## Fe5NiIr5Ga (space group P1, triclinic)
GGA-PBEsol results
remark: not the ground state
magnetic moment: 11.86 μB per formula unit

## Zn4Se3S (space group R3m, rhombohedral)
r²SCAN results
total spin moment: 0.00 μB per formula unit

## ZnAuB4C16N16 (space group C2/m, monoclinic)
r2SCAN+rVV10 results
magnetic moment: 0.00 μB/formula unit

## antiperovskite Na3HSe
r²SCAN results
magnetic moment: 0.00 μB/formula unit

## ZrCrN2 (space group P4/mmm)
LDA results
remark: another spin order may be lower
total magnetic moment per formula unit: 2.84 μB

## RbAuS (space group Cmcm, orthorhombic)
rev-vdW-DF2 results
total magnetic moment: 0.00 μB/formula unit

## NbVCl4F2 (space group C2/m)
r2SCAN+U results
total spin moment: 0.00 μB/formula unit

## Sc2MnRh3 (space group Cmmm)
HSEsol results
total magnetic moment per formula unit: 4.62 μB

## Ta4Mo3PtC6 (space group P-6m2, hexagonal)
r²SCAN results
magnetic moment: 0.00 μB/formula unit

## NaFePb2O6 (space group R3, rhombohedral)
optPBE-vdW results
remark: another spin order may be lower
magnetic moment: 1.66 μB/formula unit

## KNaBi2 (space group P4/mmm, tetragonal)
r2SCAN+rVV10 results
total spin moment: 0.00 μB per formula unit

## Ta3Te2 (space group I4/mmm)
vdW-DF-cx results
magnetic moment per formula unit: 0.00 μB

## β-GaSe (space group P63/mmc)
r2SCAN+rVV10 results
magnetic moment: 0.00 μB per formula unit

## Pd3Se4 (space group Fd-3m, cubic)
r²SCAN results
magnetic moment: 0.00 μB per formula unit

## NiMn2Cr2Se6 (space group P-31c, trigonal)
r²SCAN results
net moment: 14.00 μB/formula unit

## ThRuTe (space group F-43m)
r²SCAN results
total spin moment per formula unit: 0.00 μB

## Nb2V3Ir (space group P63/mmc)
r²SCAN results
net magnetic moment: 0.00 μB/formula unit

## FeCoPtNi (space group Pmmm, orthorhombic)
SCAN results
magnetic moment: 6.17 μB/formula unit

## Sb4Te2Se (space group R-3m, rhombohedral)
LDA results
magnetic moment per formula unit: 0.00 μB

## KAuSb (space group P6_3/mmc, hexagonal)
r2SCAN+rVV10 results
total magnetic moment: 0.27 μB per formula unit

## Sc7Ga2Te2 (space group Imm2, orthorhombic)
GGA-PBEsol results
magnetic moment: 0.00 μB per formula unit

## Pd3B2 (space group Pmn21)
r²SCAN results
magnetic moment: 0.00 μB per formula unit

## MgGe2F6 (space group Pmn2_1, orthorhombic)
r2SCAN+rVV10 results
net magnetic moment: 0.00 μB/formula unit

## Ga(NH3)H3 (ammonia gallane) (space group R3m, rhombohedral)
r2SCAN+rVV10 results
magnetic moment per formula unit: 0.00 μB